First-principles data

C22F14 (C2/m) by LDA -> volume of the conventional unit cell (72 atoms) 816.2 Å³
Cu₃Te₂ (P4mm, no. 99) by PET-OMat-S (machine-learned potential) -> volume of the conventional unit cell (5 atoms) 99.11 Å³
NiMgP (P4/nmm, no. 129) by GGA-PBEsol -> volume of the conventional unit cell (Z = 2) 83.30 Å³
Li₂SiSe₃ (Cc, no. 9) by r²SCAN -> volume of the conventional unit cell (Z = 4) 548.1 Å³
Al2Sc5N7 (I-4m2) by MACE-MPA-0 (machine-learned potential) -> volume of the conventional unit cell 374.2 Å³, number of formula units Z 2, volume per atom 13.36 Å³
Mg3Si4O10F2 (Cc) by r2SCAN+rVV10 -> volume of the conventional unit cell 882.4 Å³, number of atoms in the cell 76
Ca3Ni8In (R3m) by GGA-PBEsol -> volume of the conventional unit cell (hexagonal axes, Z = 3) 515.3 Å³
L12 Cu₃Al by GGA-PBE -> volume of the conventional unit cell (4 atoms) 50.58 Å³
rock-salt tantalum carbide (Fm-3m, no. 225) by GGA-PBE -> volume of the conventional unit cell (8 atoms) 89.86 Å³, volume per atom 11.23 Å³
BiInSe₂Te (Cm, no. 8) by r2SCAN+D3(BJ) -> volume of the conventional unit cell (10 atoms) 290.7 Å³, volume per atom 29.07 Å³
NaSn(CO3)(PO4) (P21/m) by r²SCAN -> volume of the conventional unit cell (22 atoms) 296.8 Å³, volume per atom 13.49 Å³
Hf₃La₂O₉ (C2/m, no. 12) by r2SCAN+rVV10 -> volume of the conventional unit cell (56 atoms) 808.6 Å³
MoSTe (R3m, no. 160) by PBE+D3(BJ) -> volume of the conventional unit cell (hexagonal axes) 178.0 Å³, number of formula units Z 3, volume per atom 19.78 Å³
Bi₂PdK₂ (Cmmm, no. 65) by r2SCAN+rVV10 -> volume of the conventional unit cell 323.3 Å³, number of atoms in the cell 10
Zn₂Pt₂Sm (P4/mmm, no. 123) by r²SCAN -> volume of the conventional unit cell 95.82 Å³, number of atoms in the cell 5
GaIn₂P₃ (I-4m2, no. 119) by GGA-PBEsol -> volume of the conventional unit cell (Z = 2) 282.5 Å³
Zn₃Mg₂Te₅ (Imm2, no. 44) by r²SCAN -> volume of the conventional unit cell 610.8 Å³, number of formula units Z 2
Al₂GaN₃ (P-3m1, no. 164) by LDA -> volume of the conventional unit cell (Z = 1) 50.74 Å³
AgNi2InSb (P3m1) by r2SCAN+rVV10 -> volume of the conventional unit cell 84.17 Å³, number of atoms in the cell 5, volume per atom 16.83 Å³
Li2SiAs2 (Pna21) by r²SCAN -> volume of the conventional unit cell (20 atoms) 370.6 Å³
Al₂Ti₅C₃ (R-3m, no. 166) by GGA-PBE -> volume of the conventional unit cell (hexagonal axes) 397.7 Å³, number of atoms in the cell 30
Au2P2Se3S (P1) by HSE06+D3(BJ) -> volume of the conventional unit cell 174.0 Å³, number of formula units Z 1, volume per atom 21.75 Å³
In2SbSe5 (C2/m) by r²SCAN -> volume of the conventional unit cell (Z = 4) 859.5 Å³
SiGe (Iba2, no. 45) by BEEF-vdW -> volume of the conventional unit cell (16 atoms) 324.6 Å³